DFT results

compound; space group; case; functional; remark; result
CaAgP; P-62m; Ag vacancy, in the growth that favours it most; r²SCAN with HSE06 band edges; -; formation energy with Fermi level in mid gap 0.26 eV
Ca3RhN3; P6_3/m, hexagonal; -; r²SCAN; -; "unscreened plasma energy of free electrons 1.20 eV; least unscreened plasma energy over polarisations 0.84 eV; lowest plasmon 0.76 eV; width of clear window above plasmon 0.15 eV; sunlight absorbed by an opaque piece 73 %; daylight through a 10 nm film 61 %"
GdCu4Tl; F-43m, cubic; -; r²SCAN; -; "electrons per atom (filled shells, Gd 5d) 2.4; band centre from the Fermi level (filled shells, Gd 5d) -3.23 eV; electrons per atom (filled shells, Gd 4f) 7.1; band centre from the Fermi level (filled shells, Gd 4f) -5.45 eV; electrons per atom (filled shells, Cu 3d) 9.7; band centre from the Fermi level (filled shells, Cu 3d) -3.22 eV"
C17H14CuN3S; P-1; -; r²SCAN+rVV10; -; "nearest neighbours (H–C) 1.08 Å; nearest neighbours (N–C) 1.17 Å; nearest neighbours (C–C) 1.39 Å; nearest neighbours (C–S) 1.64 Å; nearest neighbours (N–Cu) 1.91 Å"
Zn2In2S5; R3m, rhombohedral; -; r²SCAN + SOC; The undoped crystal's own electrons and holes change the coefficient by 10 μV/K or more up to 10¹⁹ per cm³ at 600 K and up to 10¹⁹ at 900 K, and the second set's often at heavier doping and lower temperature too. Those values, of which some even have their sign reversed, hang on the gap, and on giving electrons and holes the same relaxation time. r2SCAN usually makes a gap too narrow. HSE06 gives these bands a gap of 0.85 eV; "undoped conductivity over relaxation time (300 K) 0.0014 ×10¹⁸ per Ω m s; undoped conductivity over relaxation time (600 K) 0.12 ×10¹⁸ per Ω m s; undoped conductivity over relaxation time (900 K) 0.60 ×10¹⁸ per Ω m s"
Co2Ni9Pd; P4/mmm, tetragonal; -; r²SCAN; -; "shear modulus 94.8 GPa; Young's modulus 247 GPa; Poisson ratio 0.30; density 9.47 g/cm³; hydrostatic bulk modulus 211 GPa; universal anisotropy index 0.86"
Nb2IrRh; P4/mmm, tetragonal; Hf dopant on a Nb site, 1 in 16; GGA-PBEsol; -; density of states within about 0.4 eV of the Fermi level 0.801 states/eV per atom
film of Pt3Mg on a-HfSiO4; -; -; r²SCAN; a learned potential made the glass; "work function of the parted electrode 3.77 eV; unrelaxed work of separation 1.44 J/m²"
InTe2; Cmcm, orthorhombic; -; r²SCAN+rVV10; -; mean interband ε2 from 800 to 2500 nm 15
Zr4NiS8; C2/m; neutral C interstitial, 26-atom cell; HSE; -; density of states within about 0.4 eV of the Fermi level 0.285 states/eV per atom
Zn(NO3)2·2H2O; P2_1/c, monoclinic; (001) slab, outermost layer 2 O, subsurface N; r²SCAN+rVV10; -; "filled surface states above valence top 0.68 eV; tensile surface stress averaged over directions 0.3 N/m"
TaNbMoP3; Cm, monoclinic; -; r²SCAN; -; "electron-phonon coupling constant λ 0.256; electrons' mean free path at 300 K 8.900 nm"
CaAl2B2O7; R32, rhombohedral; -; GGA-PBEsol; -; theoretical band gap 4.8 eV
RuSi2; Cmce, orthorhombic; holes; HSE06 + SOC; -; "Seebeck coefficient at 900 K (doping 1e+18 per cm³) 473 μV/K; Seebeck coefficient at 900 K (doping 1e+19 per cm³) 287 μV/K; Seebeck coefficient at 900 K (doping 1e+20 per cm³) 170 μV/K; Seebeck coefficient at 900 K (doping 1e+21 per cm³) 107 μV/K"
PbAs2O4; P21/c; at 300 K; r²SCAN; -; "cubic forces at classical thermal displacements percent of harmonic 16; four phonon percent of heat carrying phonons scattering 15; tunnelling percent of conductivity 16"
Pt2Te; P63/mmc; -; PBEsol + SOC; -; phonon-limited resistivity at 300 K 18 μΩ cm